DFT results

Calculations on Ni4AuAl3 (space group No. 123) with DFT-r2SCAN yield an energy above hull of 33 meV/atom, a cohesive energy of 4.60 eV/atom, a states at Fermi level of 0.54 per eV per atom, an unenhanced Sommerfeld coefficient of 10.24 mJ/(mol K²), a density of 8.67 g/cm³ and a formation energy with spin-orbit coupling of -0.509 eV/atom.